Calculated properties

Task: estimate the DFT-r2SCAN result for the (101) face of HfTcB2 (hafnium technetium boride) (Pnma).
Answer: work function φ 3.4 eV

Q: What does DFT-r2SCAN give for intermetallic YSc5Ru4 (P4/mmm)?
A: The bulk modulus B0 is 102 GPa.

Task: estimate the DFT-r2SCAN result for Mg5ZnIn6 (Immm).
Answer: Zn 3d projected DOS at the Fermi level (states/eV per Zn atom) 0.008, In 5s projected DOS at the Fermi level (states/eV per In atom) 0.10 and In 5p projected DOS at the Fermi level (states/eV per In atom) 0.41

Q: What does DFT-HSE06 give for antisite sulfur on the aluminum sublattice in Al2CS (I-42d)?
A: The transition level ε(+2/+1) measured from the VBM is 0.22 eV, the transition level ε(+2/+1) measured down from the CBM is 2.30 eV, the transition level ε(+1/0) measured from the VBM is 1.00 eV, the donor ionization energy (+1/0) is 1.52 eV, the acceptor ionization energy (0/−1) is 1.77 eV and the transition level ε(0/−1) measured down from the CBM is 0.75 eV.

Task: estimate the DFT-r2SCAN result for Sr4PbCeO8 (strontium lead cerium oxide) (P2/m).
Answer: electric field gradient Vzz at Pb -32.6 ×10²¹ V/m², lead electric field gradient (EFG) asymmetry parameter 0.70, electric field gradient Vzz at Ce 19.8 ×10²¹ V/m² and cerium electric field gradient (EFG) asymmetry parameter 0.12

Task: estimate the r2SCAN+SOC result for LuY7O12 (lutetium yttrium oxide) (I212121).
Answer: band gap Eg including spin-orbit coupling (r2SCAN) 4.43 eV

Q: What does DFT-r2SCAN give for intermetallic MgFeIr (Cmcm)?
A: The shear modulus is 69 GPa and the modulus of elasticity in tension is 179 GPa.

Task: estimate the r2SCAN with HSE06 band edges result for phosphorus at the silicon position in clinopyroxene O3SiZn (C2/c) (Δμ at the growth limit of lowest defect ΔHf).
Answer: energy of formation for net charge +1 with the electron chemical potential at the VBM -3.30 eV, energy of formation for net charge 0 with the electron chemical potential at the VBM 1.90 eV and energy of formation for net charge -1 with the electron chemical potential at the VBM 7.42 eV

Q: What does r2SCAN+U give for MnVF5 (manganese vanadium fluoride) (C2/c)?
A: The magnetisation μ0M is 0.88 T.

Q: What does r2SCAN with HSE06 band edges give for magnesium at the gallium position in ordered CuGa0.5Al0.5O2 (P-3m1) (Δμ at the growth limit of lowest defect ΔHf) (remark: further charges may be stable)?
A: The energy of formation for net charge -1 with the electron chemical potential at the VBM is 1.32 eV.

Q: What does r2SCAN+rVV10 give for Rb4As3 (Cmcm)?
A: The magnetic moment is 0.0 Bohr magnetons per atom.

Q: What does DFT-r2SCAN give for ordered CdS0.25Te0.75 (P-43m)?
A: The enthalpy of formation is -0.6 eV atom⁻¹.